First-principles data

Within PBEsol, hexagonal NiSb(10-10) (treated as non-magnetic) is found to have a surface energy of 1.01 J m-2.
Within r2SCAN+rVV10, wurtzite InN(20-21) is found to have a surface energy of 1.92 J m-2.
Within PBEsol, BiPdSe(0 0 1) (P213, cubic) (6.4 Å thick layer) is found to have a surface energy of 0.53 J m-2.
The (102) surface of PbZnO2 (Pbca) was studied in r2SCAN, where its surface energy equals 0.53 J m-2.
C14 Laves phase Ru2Sm(0001) (top layer half a plane of Ru, then Sm) was studied in r2SCAN, where its surface energy equals 1.71 J m-2.
Within r2SCAN, the (001) surface of Ag3Sn (I4/mmm) (ending in half a plane of AgSn over 2 Ag) is found to have a surface energy of 0.89 J m-2.
In4Mg7Ba3(1 0 0) (C2/m, monoclinic) (top layer Ba, then Mg) was studied in r2SCAN, where its surface energy equals 0.61 J m-2.
Within r2SCAN+rVV10, CuAgSrSiSe4(2 1 1) (I-4, tetragonal) is found to have a surface energy of 0.55 J m-2.
PbSr2(0 0 1) (Pnma, orthorhombic) (10.1 Å thick layer) was studied in HSE06 (remark: doubtful: it includes the strain energy of another functional's geometry), where its surface energy equals 0.54 J m-2.
Within r2SCAN, the (010) surface of Ca2RhNbO6 (P21/c) (ending in 2 O over Ca) is found to have a surface energy of 1.60 J m-2.
TiLaN2(1 0 1) (P4/nmm, tetragonal) was studied in PBEsol, where its surface energy equals 1.30 J m-2.
MgGe2O5(1 1 0) (C2/c, monoclinic) (top layer O, then MgGeO) was studied in r2SCAN, where its surface energy equals 1.27 J m-2.
The (100) surface of CdZn4Se4S (Imm2) was studied in r2SCAN+rVV10, where its surface energy equals 0.55 J m-2.
Within r2SCAN+rVV10, Ti4NdSr2NaO12(2 1 1) (P-42m, tetragonal) is found to have a surface energy of 1.45 J m-2.
Co3Zr2Si4(1 1 0) (Cmce, orthorhombic) (4.8 Å thick layer) was studied in HSE06 (remark: doubtful: it includes the strain energy of another functional's geometry), where its surface energy equals 2.41 J m-2.
The (311) surface of CuScCr4S8 (F-43m) was studied in r2SCAN (remark: may be polar), where its surface energy equals 0.71 J m-2.